{"formula": "anti-Ruddlesden-Popper Sr4Sb2O", "sg": "I4/mmm", "xc": "PBEsol", "unit-cell volume [Å³]": 417.3, "number of formula units Z": 2, "volume per atom [Å³]": 29.81}
{"formula": "CuZn5", "sg": "Cmmm", "xc": "r2SCAN", "cell volume (Z = 2) [Å³]": 162.7, "volume per atom [Å³]": 13.56}
{"formula": "MgCdSnS3", "sg": "P3m1", "xc": "PET-OMat-S (machine-learned potential)", "unit cell volume (Z = 1) [Å³]": 127.8, "volume per atom [Å³]": 21.31}
{"formula": "CsNiCoF6", "sg": "Imma", "xc": "r2SCAN+U", "unit cell volume (36 atoms) [Å³]": 544.3}
{"formula": "bcc Ca", "xc": "SCAN", "unit cell volume [Å³]": 86.38, "number of atoms in the cell": 2}
{"formula": "Ba2LaNbO6", "sg": "C2/m", "xc": "PBEsol", "unit cell volume [Å³]": 316.0, "number of atoms in the cell": 20}
{"formula": "Ba4N2FI", "sg": "R-3m", "xc": "r2SCAN+SOC", "volume of the conventional unit cell (hexagonal axes, Z = 3) [Å³]": 653.0}
{"formula": "SrBa2PbTeSe3", "sg": "Pm", "xc": "HSE06", "volume of the conventional unit cell (8 atoms) [Å³]": 279.2}
{"formula": "AlGeSe", "sg": "C2/m", "xc": "PET-OMat-S+D3(BJ) (machine-learned potential)", "cell volume V [Å³]": 288.5, "number of formula units Z": 4}
{"formula": "Mg2PtZn", "sg": "P4/mmm", "xc": "SevenNet-l3i5 (machine-learned potential)", "remark": "doubtful: it relaxed to a cell whose proportions differ from the given one's by over 8%", "unit-cell volume (4 atoms) [Å³]": 67.65}
{"formula": "Mo3CrRh11Pt", "sg": "Amm2", "xc": "r2SCAN", "cell volume [Å³]": 448.0, "number of atoms in the cell": 32}
{"formula": "LaCo2GeSi", "sg": "I4mm", "xc": "PBE", "unit cell volume (Z = 2) [Å³]": 166.8, "volume per atom [Å³]": 16.68}
{"formula": "Cs2LaReO6", "sg": "Fm-3m", "xc": "r2SCAN", "unit cell volume [Å³]": 659.6, "number of formula units Z": 4, "volume per atom [Å³]": 16.49}
{"formula": "WMnIr2", "sg": "P4/mmm", "xc": "r2SCAN", "cell volume [Å³]": 57.76, "number of atoms in the cell": 4}
{"formula": "GdOs2", "sg": "P63/mmc", "xc": "PBEsol", "unit cell volume [Å³]": 212.2, "number of atoms in the cell": 12}
{"formula": "ZrNb3C3", "sg": "R3m", "xc": "PET-OMat-S (machine-learned potential)", "volume of the unit cell (hexagonal axes) [Å³]": 277.5, "number of atoms in the cell": 21}
{"formula": "Ge5Si2C", "sg": "P3m1", "xc": "PBEsol", "conventional cell volume (8 atoms) [Å³]": 153.9}
{"formula": "NaTl2Sb", "sg": "P4/mmm", "xc": "r2SCAN", "unit cell volume [Å³]": 113.3, "number of formula units Z": 1}
{"formula": "NiGa2Se4", "sg": "P1", "xc": "r2SCAN", "unit cell volume [Å³]": 332.6, "number of atoms in the cell": 14, "volume per atom [Å³]": 23.76}
{"formula": "Sc2O2Se", "sg": "I4/mmm", "xc": "AM05", "unit-cell volume (Z = 2) [Å³]": 145.1, "volume per atom [Å³]": 14.51}
{"formula": "CsSr2ReO6", "sg": "C2/m", "xc": "r2SCAN", "unit-cell volume [Å³]": 625.2, "number of formula units Z": 4}
{"formula": "ZrPt8", "sg": "I4/mmm", "xc": "r2SCAN", "volume of the unit cell [Å³]": 283.0, "number of atoms in the cell": 18}
{"formula": "LaSnAlTiO6", "sg": "F-43m", "xc": "PBEsol", "unit cell volume (40 atoms) [Å³]": 452.9, "volume per atom [Å³]": 11.32}
{"formula": "MgScRhPt", "sg": "F-43m", "xc": "MACE-MPA-0 (machine-learned potential)", "cell volume (Z = 4) [Å³]": 259.9, "volume per atom [Å³]": 16.24}